1. CuAuTe$_2$ [I-42d]: r²SCAN+rVV10 energy above the convex hull 96 meV per atom, cohesive energy per atom 3.22 eV per atom, DOS at the Fermi level 0.67 per eV per atom, γ$_{bare}$ 6.28 mJ/(mol K²), density ρ 8.01 g/cc, formation energy with SOC 0.020 eV per atom
2. Ba$_2$AcRhO$_6$ [C2/m]: DFT-r2SCAN energy above the convex hull 31 meV per atom, cohesive energy per atom 5.42 eV per atom, DOS at the Fermi level 0.32 per eV per atom, γ$_{bare}$ 7.4 mJ/(mol K²), density ρ 7.18 g/cc, formation energy with SOC -2.414 eV per atom
3. La5Ni2Te [I4/mcm]: DFT-r2SCAN energy above the convex hull 57 meV per atom, cohesive energy per atom 4.46 eV per atom, DOS at the Fermi level 0.90 per eV per atom, γ$_{bare}$ 16.96 mJ/(mol K²), density ρ 6.87 g/cc, formation energy with SOC -0.560 eV per atom
4. V$_3$MoGa$_2$C$_2$ [P3m1]: DFT-r2SCAN energy above the convex hull 25 meV per atom, cohesive energy per atom 5.54 eV per atom, DOS at the Fermi level 0.52 per eV per atom, γ$_{bare}$ 9.84 mJ/(mol K²), density ρ 7.05 g/cc